vdW-DF3-opt2 gives NbTa2Te6 (No. 162) a unit cell volume of 238.7 Å³ and a number of formula units Z of 1.
r2SCAN predicts that BLaLiPd6 (No. 216) has a unit cell volume (Z = 4) of 565.6 Å³ and a volume per atom of 15.71 Å³.
HSE06 predicts that Co3Cu2Nb4Ni3 (No. 6) has a unit cell volume (12 atoms) of 152.9 Å³.
HSE06+D3 gives Cl4OV2 (No. 2) a unit cell volume of 277.9 Å³ and a number of atoms in the cell of 14.
LDA predicts that AlGaN2 (No. 160) has a unit cell volume (hexagonal axes) of 127.3 Å³ and a number of formula units Z of 3.
r2SCAN predicts that BaCuSi (P63/mmc) has a unit cell volume (6 atoms) of 150.7 Å³ and a volume per atom of 25.12 Å³.
LDA predicts that BrCaI3Sr (No. 12) has a unit cell volume of 898.3 Å³ and a number of formula units Z of 4.
HSEsol predicts that IrB (F-43m) has a unit cell volume of 100.2 Å³ and a number of atoms in the cell of 8.